r2SCAN predicts that LaRh2SbAs (P4/nmm) has a N(E$_{F}$) with SOC of 0.53 per eV per atom.
r2SCAN predicts that Ru2Ir3 (C2/c) has a N(E$_{F}$) with SOC of 0.93 per eV per atom and a cohesive energy with SOC of 6.31 eV per atom.